{"formula": "ordered InSb₀.₅As₀.₅", "sg": "#115", "xc": "r2SCAN+rVV10", "C_V at 50 K [J/(mol K)]": 20.8, "C_V at 100 K [J/(mol K)]": 36.4, "C_V at 200 K [J/(mol K)]": 45.6, "C_V at 298 K [J/(mol K)]": 48.0, "C_V at 600 K [J/(mol K)]": 49.4, "C_V at 1000 K [J/(mol K)]": 49.8}
{"formula": "SrTiN2", "sg": "P4/nmm", "xc": "DFT-r2SCAN", "C_V at 50 K [J/(mol K)]": 12.8, "C_V at 100 K [J/(mol K)]": 34.0, "C_V at 200 K [J/(mol K)]": 62.0, "C_V at 298 K [J/(mol K)]": 76.8, "C_V at 600 K [J/(mol K)]": 92.4, "C_V at 1000 K [J/(mol K)]": 97.2}
{"formula": "BaB2S4", "sg": "R-3c", "xc": "r2SCAN+rVV10", "C_V at 50 K [J/(mol K)]": 46.9, "C_V at 100 K [J/(mol K)]": 78.4, "C_V at 200 K [J/(mol K)]": 114.8, "C_V at 298 K [J/(mol K)]": 134.4, "C_V at 600 K [J/(mol K)]": 160.3, "C_V at 1000 K [J/(mol K)]": 168.7}
{"formula": "tin(IV) pyrophosphate (SnP₂O₇)", "sg": "#14", "xc": "DFT-r2SCAN", "C_V at 50 K [J/(mol K)]": 23, "C_V at 100 K [J/(mol K)]": 61, "C_V at 200 K [J/(mol K)]": 119, "C_V at 298 K [J/(mol K)]": 156, "C_V at 600 K [J/(mol K)]": 211, "C_V at 1000 K [J/(mol K)]": 233}
{"formula": "YIn₃S₆ (yttrium indium sulfide)", "sg": "#11", "xc": "DFT-r2SCAN", "C_V at 50 K [J/(mol K)]": 65, "C_V at 100 K [J/(mol K)]": 142, "C_V at 200 K [J/(mol K)]": 210, "C_V at 298 K [J/(mol K)]": 230, "C_V at 600 K [J/(mol K)]": 244, "C_V at 1000 K [J/(mol K)]": 248}
{"formula": "HfBeSi", "sg": "P63/mmc", "xc": "DFT-r2SCAN", "C_V at 50 K [J/(mol K)]": 10.2, "C_V at 100 K [J/(mol K)]": 25.8, "C_V at 200 K [J/(mol K)]": 46.8, "C_V at 298 K [J/(mol K)]": 57.9, "C_V at 600 K [J/(mol K)]": 69.3, "C_V at 1000 K [J/(mol K)]": 72.9}
{"formula": "cotunnite hafnium oxide (HfO2)", "experiment": "HfO2 (phase not stated): heat capacity = 60.3 J/(mol K) (298 K)", "xc": "DFT-r2SCAN", "C_V at 50 K [J/(mol K)]": 8.7, "C_V at 100 K [J/(mol K)]": 21.9, "C_V at 200 K [J/(mol K)]": 43.2, "C_V at 298 K [J/(mol K)]": 55.5, "C_V at 600 K [J/(mol K)]": 68.7, "C_V at 1000 K [J/(mol K)]": 72.6}
{"formula": "ordered Ge₀.₅Si₀.₅", "sg": "#164", "xc": "DFT-r2SCAN", "C_V at 50 K [J/(mol K)]": 4.2, "C_V at 100 K [J/(mol K)]": 10.5, "C_V at 200 K [J/(mol K)]": 18.3, "C_V at 298 K [J/(mol K)]": 21.4, "C_V at 600 K [J/(mol K)]": 24.0, "C_V at 1000 K [J/(mol K)]": 24.6}